First-principles data

Q: What does PBEsol+DMFT give for W2MoVTe8 (#156)?
A: The electronic heat capacity coefficient γ is 20.72 mJ/(mol K²).

Q: What does r²SCAN give for LiSrMgSn2 (#119)?
A: The energy above hull is 0.0 meV/atom, the cohesive energy is 2.88 eV/atom, the states at Fermi level is 0.24 per eV per atom, the unenhanced Sommerfeld coefficient is 2.80 mJ/(mol K²), the density is 4.38 g/cm³ and the formation energy with spin-orbit coupling is -0.561 eV/atom.

Task: estimate the PBEsol+DMFT result for Co6ZnCd2Si3 (#65).
Answer: electronic heat capacity coefficient γ 23.51 mJ/(mol K²)

Task: estimate the r²SCAN result for Y3Rh2Ga (P4/mmm).
Answer: energy above hull 40 meV/atom, cohesive energy 5.14 eV/atom, states at Fermi level 0.47 per eV per atom, unenhanced Sommerfeld coefficient 6.66 mJ/(mol K²) and density 7.18 g/cm³

Q: What does r²SCAN give for Mg4Pd7Si6 (Im-3m)?
A: The energy above hull is 0.0 meV/atom, the cohesive energy is 4.34 eV/atom, the states at Fermi level is 0.20 per eV per atom, the unenhanced Sommerfeld coefficient is 8.0 mJ/(mol K²) and the density is 6.44 g/cm³.

Q: What does r²SCAN give for NaBa3IrO6 (R-3c)?
A: The isochoric heat capacity (50 K) is 55 J/(mol K), the isochoric heat capacity (100 K) is 122 J/(mol K), the isochoric heat capacity (200 K) is 200 J/(mol K), the isochoric heat capacity (298 K) is 234 J/(mol K), the isochoric heat capacity (600 K) is 263 J/(mol K) and the isochoric heat capacity (1000 K) is 271 J/(mol K).

Q: What does r²SCAN give for NbCo2B (#14)?
A: The energy above hull is 47 meV/atom, the cohesive energy is 5.90 eV/atom, the states at Fermi level is 0.45 per eV per atom, the unenhanced Sommerfeld coefficient is 4.24 mJ/(mol K²) and the density is 8.54 g/cm³.

Task: estimate the r2SCAN+rVV10, quasi-harmonic to first order, at constant pressure, with the electrons' part, if any result for GeP3 (R-3m).
Answer: heat capacity at constant pressure at 300 K by r2SCAN 88.8 J/(mol K)